Computed values

We ran r2SCAN+U on KMn(PO4)2 (P-1, triclinic) and found that its magnetisation is 0.16 T. When Fe5Al4 (I4/mmm, tetragonal) is calculated with r2SCAN+DMFT at 600 K with a fixed double counting, the paramagnet's power factor at 600 K by DMFT is 0.0 μW/(cm K²). When YSc2Zr3N6 (C2/m, monoclinic) is calculated with r2SCAN, the shear modulus is 165 GPa, the Young's modulus is 399 GPa, the Poisson ratio is 0.21, the density is 6.08 g/cm³, the hydrostatic bulk modulus is 228 GPa and the universal anisotropy index is 0.02. We ran r2SCAN on Na/3C-SiC(001) and found that its interface energy is 1.77 J/m². When Zr4BN3 (Pm-3m, cubic) (P = 8 GPa) is calculated with r2SCAN, the volume is 12.2 Å³/atom. We ran r2SCAN+rVV10 on Fe2TaTe3 (P21/m, monoclinic) (T = 300 K) and found that its cubic forces at classical thermal displacements percent of harmonic is 19, its four phonon percent of heat carrying phonons scattering is 5 and its tunnelling percent of conductivity is 3. We ran r2SCAN+rVV10 on the (130) surface of BaYAgSe3 (Cmcm) (ending in Ag over BaSe, from the bulk band edges) and found that its surface electron affinity is 2.76 eV. When SnGeSeTe (R3m) (at 1.5 GPa) is calculated with WC, the calculated smallest direct gap is 0.372 eV. We ran LDA on CsKO2 (C2/c) and found that its calculated band gap is 1.91 eV. When TaV2Ga (P4/mmm) is calculated with r2SCAN, the states at the Fermi level is 0.50 per eV per atom. We ran SG4 on wurtzite BeO (under uniaxial strain of +2% in the [1-100] direction) and found that its lowest optical phonon at the zone centre (negative if imaginary) is 320.9 cm⁻¹, its mean electronic relative permittivity is 3.143 and its long-wavelength refractive index (mean over directions) is 1.773. As measured, unstrained BeO (P63mc) has a refractive index of 1.73. As measured, unstrained BeO (wurtzite, P63mc) has an electronic permittivity of 2.95. We ran r2SCAN on Ta4FeGe3 (I4/mcm) and found that its site moments (Fe) is 2.84 μB. When CaAs (P-62m, hexagonal) (T = 600 K) is calculated with r2SCAN+rVV10, the frequency below which heat is carried (50%) is 56 cm-1 and the frequency below which heat is carried (90%) is 133 cm-1. When a N dopant on an O site (N_O) in Sr3Ta6Si4O26 (P-62m, hexagonal) (Wyckoff position 3g (0.71, 0, 0.5)) is calculated with HSE06 (remark: further charges may be stable), the transition level above valence band (+3/+2) is 1.54 eV, the transition level below conduction band (+3/+2) is 3.17 eV, the transition level above valence band (+2/+1) is 1.90 eV, the transition level below conduction band (+2/+1) is 2.80 eV, the transition level above valence band (+1/-1) is 2.06 eV and the transition level below conduction band (+1/-1) is 2.65 eV. We ran r2SCAN on inverse perovskite Tm3InN and found that its interband ε2 (0.5 eV) is 0.00, its interband ε2 (0.75 eV) is 0.00, its interband ε2 (1 eV) is 0.00, its interband ε2 (1.25 eV) is 3.2, its interband ε2 (1.5 eV) is 14 and its interband ε2 (2 eV) is 25. When SnS2 (R-3m, rhombohedral) is calculated with rev-vdW-DF2, the volume is 23.4 Å³/atom. When BaPdGa (P-6m2) is calculated with WC (remark: without LO-TO splitting), the top optical phonon is 186 cm-1. We ran r2SCAN on Y2CuB2 (Cmmm) and found that its unscreened plasma energy of free electrons is 5.04 eV, its least unscreened plasma energy over polarisations is 4.05 eV, its lowest plasmon is 15.11 eV, its sunlight absorbed by an opaque piece is 46 %, its daylight through a 10 nm film is 44 % and its width of hyperbolic range is 0.00 eV. When MgAu2HF11 (P21/c, monoclinic) is calculated with HSE06, the calculated layer band gap is 4.32 eV. We ran HSE12 on ordered In0.5Al0.5As0.5Sb0.5(100) (Pmn21, orthorhombic) (10.8 Å thick film) and found that its calculated band gap is 1.91 eV. We ran PBEsol on Sc2CuAl3 (P3m1, trigonal) and found that its energy of formation is -0.43 eV/atom. When Nb3V3Ir2 (Pmm2, orthorhombic) is calculated with r2SCAN, the states at the Fermi level per eV per atom of its element (Nb 4d) is 0.44, the states at the Fermi level per eV per atom of its element (V 3d) is 0.75 and the states at the Fermi level per eV per atom of its element (Ir 5d) is 0.27. When Mg2SnO4 (P4122) (at 600 K) is calculated with r2SCAN, the lattice thermal conductivity (a) is 7.5 W/(m K), the lattice thermal conductivity (b) is 7.5 W/(m K) and the lattice thermal conductivity (c) is 8.2 W/(m K). When KCoFe2Br8 (P1, triclinic) is calculated with r2SCAN+U+rVV10, the effective density of valence states at 300 K is 4e+20 per cm³, the distance to the next valence band of its spin is 0.67 eV and the distance to the valence top of the other spin is 0.41 eV.